Computed values

vdW-DF3-opt2 run on hcp yttrium finished: elastic constant C33 = 86.3 GPa, elastic constant C44 = 25.2 GPa; vs experimental value: C33 = 79.8 GPa (hexagonal, single crystal, 75 K), C44 = 24.31 GPa (hcp, single crystal, 300 K, adiabatic)
r2SCAN meta-GGA run on BiLaCa₂O₆ [R-3] finished: bulk modulus = 114 GPa